Computed values

With DFT-r2SCAN, we obtain for Pt9ZnIn2 (P4/mmm) a nearest-neighbour Pt–Pt distance of 2.74 Å, a Pt–Zn nearest-neighbor distance of 2.74 Å and a Pt–In nearest-neighbor distance of 2.81 Å.
Calculations on monoclinic Cr$_{2}$GaNa$_{3}$S$_{6}$ (No. 12) with r²SCAN shifted to the HSE06 gap yield a refractive index n for 589 nm light polarised normal to (001) of 2.50, an index of refraction at 589 nm along a principal axis tilted 35° from a of 2.85 and a principal refractive index at 589 nm (35° from b) of 2.86.
Calculations on MgFeSb (P4/nmm) with DFT-r2SCAN yield an absolute value of the spin moment μ$_{S}$ at the Fe site (SOC included) of 2.95 Bohr magnetons.
Calculations on HfFeRhAl (F-43m) (at 300 K) with DFT-r2SCAN yield a lattice component of thermal conductivity (κ$_{l}$) of 19 W/mK, a phonon thermal conductivity of the isotopically pure crystal of 19 W/mK, a lattice thermal conductivity κ$_{L}$ for 100 nm grains of 9.0 W/mK, a lattice thermal diffusivity α$_{L}$ of 7.2 mm²/s, a heat capacity at constant volume (C$_{v}$) of 2.62 MJ/(m³ K) and a heat-capacity-weighted anharmonic linewidth (% of frequency) of 0.46.
With DFT-r2SCAN, we obtain for rhombohedral Zn$_{3}$Mg$_{4}$O$_{7}$ (No. 166) (-3% biaxial (0001) strain at constant perpendicular cell length) a harmonic mean of the directional hole effective masses of 1.214 m₀, a strain energy of 25.65 meV atom⁻¹ and a ⟨σ$_{∥}$⟩ (tension positive) of -15.20 GPa.
Calculations on orthorhombic BiLa$_{4}$Se$_{3}$ (No. 47) with DFT-r2SCAN yield a formation energy per atom of -1.99 eV atom⁻¹.
With DFT-r2SCAN, we obtain for rhombohedral ordered ZnIn$_{1.5}$Al$_{0.5}$O$_{4}$ (No. 166) a lowest q = 0 optical phonon frequency ν$_{opt}$ (minus sign if imaginary) of 81.64 1/cm, a direction-averaged lattice contribution to the thermal conductivity at 300 K of 12.87 W/mK, an in-plane (⊥ c) lattice thermal conductivity at 300 K of 12.46 W/mK, a phonon thermal conductivity along the c-axis at 300 K of 13.68 W/mK and a directionally averaged lattice thermal conductivity at 300 K without isotope scattering of 12.96 W/mK.
Calculations on tetragonal ZnCd$_{2}$Mg$_{3}$S$_{6}$ (No. 115) with DFT-r2SCAN (remark: without LO-TO splitting) yield a highest optical phonon frequency at Γ of 402 1/cm.
With DFT-HSE06, we obtain for AgHS (Pmc21) a computed minimum vertical band gap of 2.397 eV and a harmonic mean of the directional hole effective masses of 0.658 m₀.
Calculations on monoclinic Cr$_{3}$Te$_{4}$ with DFT-PBEsol yield a magnetic moment of 1.38 μB/atom. Experiment gives Cr3Te4 (C2/m) a saturation moment per atom of 0.986 μB (monoclinic).
Calculations on a complex of Na incorporated on the Mg sublattice and a H interstitial defect ($\mathrm{Na_{Mg}}$–$\mathrm{H_{i}}$) in cubic magnesia (No. 225) with DFT-HSE06 yield a defect magnetic moment μ in the q = 0 state of 0 Bohr magnetons and a defect magnetic moment μ in the q = -2 state of 0 Bohr magnetons.
With DFT-r2SCAN, we obtain for Sr2NiB10 (Pbam) a nearest-neighbour B–B distance of 1.72 Å, a Ni–B nearest-neighbor distance of 2.10 Å and a Sr–B nearest-neighbor distance of 2.92 Å.